{"formula": "Co2FeCd", "sg": "No. 225", "xc": "revPBE", "remark": "another spin order may be lower", "total magnetic moment per formula unit [μB]": 5.55}
{"formula": "Tl3LaBr6", "sg": "No. 26", "xc": "DFT-PBE", "total magnetic moment per formula unit [μB]": 0.00}
{"formula": "ScMnGe", "sg": "No. 62", "xc": "DFT-r2SCAN", "remark": "not the ground state", "total magnetic moment per formula unit [μB]": 3.59}
{"formula": "CsLiMoO4", "sg": "F-43m", "xc": "DFT-HSE06", "total magnetic moment per formula unit [μB]": 0.00}
{"formula": "K2PdSb2", "sg": "No. 63", "xc": "DFT-r2SCAN", "total magnetic moment per formula unit [μB]": 0.00}
{"formula": "CaFe4Sb12 skutterudite", "xc": "r²SCAN0", "remark": "in its own antiferromagnetic order", "total magnetic moment per formula unit [μB]": 0.00}
{"formula": "MnSi2B2O8", "sg": "No. 62", "xc": "r²SCAN+U", "remark": "the magnetic order is undecided", "total magnetic moment per formula unit [μB]": 0.00}
{"formula": "FeB-type lanthanum monosilicide", "xc": "BEEF-vdW", "total magnetic moment per formula unit [μB]": 0.00}